the nickel indium phosphide Ni6InP (space group R-3m, #166) was studied in r2SCAN, where its energy above the convex hull equals 114 meV atom⁻¹, its cohesive energy Ec equals 4.39 eV/atom, its density of states at the Fermi level equals 0.78 per eV per atom, its bare electronic specific heat coefficient γ equals 14.64 mJ/(mol K²) and its volumetric mass density equals 8.91 g cm⁻³. Within r2SCAN, Sr3Mg4In2 intermetallic (space group C2/m, #12) is found to have an energy above the convex hull of 62 meV atom⁻¹, a cohesive energy Ec of 2.15 eV/atom, a density of states at the Fermi level of 0.48 per eV per atom, a bare electronic specific heat coefficient γ of 10.26 mJ/(mol K²) and a volumetric mass density of 3.47 g cm⁻³. the chromium aluminum germanide Cr6AlGe (space group Pm-3, #200) was studied in PBEsol+DMFT, where its Sommerfeld constant equals 19.352 mJ/(mol K²). Gd2Pd2In intermetallic (space group P4/mbm, #127) was studied in r2SCAN, where its energy above the convex hull equals 0.0 meV atom⁻¹, its cohesive energy Ec equals 4.60 eV/atom, its density of states at the Fermi level equals 0.51 per eV per atom, its bare electronic specific heat coefficient γ equals 5.95 mJ/(mol K²) and its volumetric mass density equals 9.50 g cm⁻³. In experiments on MnO2 (P42/mnm), the heat capacity is 54.4 J/(mol K) (pyrolusite). Within harmonic phonons (r2SCAN, with PBEsol+U's Born charges), pyrolusite (MnO2) is found to have a r2SCAN harmonic phonon heat capacity at 298 K of 51.6 J/(mol K) and a volumetric lattice heat capacity CV/V at 298 K from r2SCAN harmonic phonons of 3.108 MJ/(m³·K). Within r2SCAN, the indium oxide InO (space group I4/mmm, #139) is found to have a phonon entropy at 50 K of 5.0 J/(mol K), a phonon entropy at 100 K of 15.2 J/(mol K), a phonon entropy at 200 K of 34.6 J/(mol K), a phonon entropy at 298 K of 50.0 J/(mol K), a phonon entropy at 600 K of 81.6 J/(mol K) and a phonon entropy at 1000 K of 106.4 J/(mol K). the neodymium cobalt antimonide NdCoSb2 (space group P4/nmm, #129) was studied in r2SCAN, where its energy above the convex hull equals 87 meV atom⁻¹, its density of states at the Fermi level equals 0.39 per eV per atom, its bare electronic specific heat coefficient γ equals 3.64 mJ/(mol K²), its volumetric mass density equals 7.83 g cm⁻³, its total moment (4f moments not included) equals 0.00 μB per formula unit and its E_form (SOC) equals -0.681 eV/atom. Within r2SCAN, Pd8Ga2Sn intermetallic (space group C2/m, #12) is found to have an energy above the convex hull of 35 meV atom⁻¹, a cohesive energy Ec of 4.30 eV/atom, a density of states at the Fermi level of 0.36 per eV per atom, a bare electronic specific heat coefficient γ of 9.3 mJ/(mol K²), a volumetric mass density of 10.93 g cm⁻³ and an E_form (SOC) of -0.505 eV/atom. the calcium iridium indium germanide Ca2Ir4InGe3 (space group P-4m2, #115) was studied in r2SCAN, where its energy above the convex hull equals 46 meV atom⁻¹, its cohesive energy Ec equals 5.29 eV/atom, its density of states at the Fermi level equals 0.40 per eV per atom, its bare electronic specific heat coefficient γ equals 9.3 mJ/(mol K²), its volumetric mass density equals 10.51 g cm⁻³ and its E_form (SOC) equals -0.603 eV/atom. Within PBEsol+DMFT, the (11-20) face of MoRu2Co intermetallic (space group P-6m2, #187) (8.1 Å thick film) is found to have a Sommerfeld constant of 42.04 mJ/(mol K²). Within r2SCAN, Y3Pd2Zn intermetallic (space group P-3m1, #164) is found to have an energy above the convex hull of 32 meV atom⁻¹, a cohesive energy Ec of 4.38 eV/atom, a density of states at the Fermi level of 0.59 per eV per atom, a bare electronic specific heat coefficient γ of 8.34 mJ/(mol K²) and a volumetric mass density of 6.92 g cm⁻³. Within r2SCAN, AgCu2VSe4 (space group P-42m) is found to have a heat capacity at constant volume (50 K) of 65.6 J/(mol K), a heat capacity at constant volume (100 K) of 128.0 J/(mol K), a heat capacity at constant volume (200 K) of 173.6 J/(mol K), a heat capacity at constant volume (298 K) of 187.2 J/(mol K), a heat capacity at constant volume (600 K) of 196.0 J/(mol K) and a heat capacity at constant volume (1000 K) of 198.4 J/(mol K).